| Compound | Symmetry | Method | Result |
|---|---|---|---|
| IrPtZnGa | Pmmm, No. 47 | DFT-r2SCAN | quadrupole coupling size (Ga) 14.8 MHz; highest NQR line (Ga) 7.46 MHz |
| C18H26Lu2N2O20 | P-1 | r2SCAN+rVV10 | quadrupole coupling size (Lu) 592 MHz; highest NQR line (Lu) 124 MHz |
| BaCu3Zn2 | P6/mmm, No. 191 | DFT-r2SCAN | quadrupole coupling size (Cu) 22.9 MHz; highest NQR line (Cu) 11.4 MHz; field gradient Vzz (Zn) -3.50 ×10²¹ V/m²; field gradient's asymmetry (Zn) 0.00; quadrupole coupling size (Zn) 10.3 MHz; highest NQR line (Zn) 3.10 MHz |
| C16H26Cl2N2O16 | P-1, No. 2 | r2SCAN+rVV10 | quadrupole coupling size (Cl) 1.73 MHz; highest NQR line (Cl) 0.998 MHz |
| ZnGeAsP | R3m, No. 160 | DFT-r2SCAN | quadrupole coupling size (Ge) 39.4 MHz; highest NQR line (Ge) 6.56 MHz; field gradient Vzz (As) -13.4 ×10²¹ V/m²; field gradient's asymmetry (As) 0.00; quadrupole coupling size (As) 101 MHz; highest NQR line (As) 50.6 MHz |
| TiTa2S6 | C2/m | r2SCAN+rVV10 | quadrupole coupling size (Ta) 1109 MHz; highest NQR line (Ta) 238 MHz |
| Fe10Al6B | P-31m, No. 162 | DFT-r2SCAN | quadrupole coupling size (B) 0.201 MHz; highest NQR line (B) 0.101 MHz |
| Na2Ni(SeO3)2 | P-3, No. 147 | r2SCAN+U | quadrupole coupling size (Ni) 1.52 MHz; highest NQR line (Ni) 0.763 MHz; field gradient Vzz (Se) -35.7 ×10²¹ V/m²; field gradient's asymmetry (Se) 0.00; field gradient Vzz (O) 13.0 ×10²¹ V/m²; field gradient's asymmetry (O) 0.31 |
| K3Sc(BO3)2 | P-3m1, No. 164 | DFT-r2SCAN | quadrupole coupling size (B) 2.63 MHz; highest NQR line (B) 1.31 MHz; field gradient Vzz (O) -7.09 ×10²¹ V/m²; field gradient's asymmetry (O) 0.64; quadrupole coupling size (O) 4.39 MHz; highest NQR line (O) 1.23 MHz |
| podlesnoite (BaCa2(CO3)2F2) | - | DFT-r2SCAN | quadrupole coupling size (Ca) 1.63 MHz; highest NQR line (Ca) 0.340 MHz; field gradient Vzz (C) 3.09 ×10²¹ V/m²; field gradient's asymmetry (C) 0.07; field gradient Vzz (F) 1.00 ×10²¹ V/m²; field gradient's asymmetry (F) 0.43 |
| MnAlCm3S7 | P6_3, No. 173 | DFT-r2SCAN | quadrupole coupling size (Al) 0.842 MHz; highest NQR line (Al) 0.253 MHz |
| Hf3Ni3As4 | I-43d, No. 220 | DFT-r2SCAN | quadrupole coupling size (Ni) 4.62 MHz; highest NQR line (Ni) 2.31 MHz; field gradient Vzz (As) -8.61 ×10²¹ V/m²; field gradient's asymmetry (As) 0.00; quadrupole coupling size (As) 64.8 MHz; highest NQR line (As) 32.4 MHz |